Calculated properties

At the DFT-r2SCAN level, Mn4FeGe (space group C2/m) shows a conventional cell volume (Z = 2) of 160.8 Å³. At the DFT-r2SCAN level, Al3ZnMg3Si2 (space group P-62m) shows a conventional cell volume (9 atoms) of 156.7 Å³ and a volume per atom of 17.41 Å³.